Within the study of a defect in HSE06 (with r2SCAN's lattice and size correction), Sb incorporated on the Ti sublattice in rhombohedral barium titanate is found to have an E$_{A}$ − E$_{VBM}$ of the defect (HSE06) of 3.68 eV, an ionisation energy of the defect's deepest level with respect to the nearer band edge (HSE06) of 0.77 eV and an antimony donor binding energy below the conduction band edge with the HSE06 hybrid functional of 0.77 eV.
A H interstitial in Bi$_{3}$VO$_{7}$ [P$\bar{1}$, No. 2] was studied in the study of a defect in HSE06 (with r2SCAN's lattice and size correction), where its E$_{A}$ − E$_{VBM}$ of the defect (HSE06) equals 3.18 eV, its ionisation energy of the defect's deepest level with respect to the nearer band edge (HSE06) equals 1.25 eV, its depth of the hydrogen interstitial donor level below the conduction band edge, from HSE06 equals 1.25 eV and its HSE06 defect formation energy of interstitial hydrogen in the +1 charge state (Fermi level at the VBM, H$_{2}$ gas reservoir) equals -1.87 eV.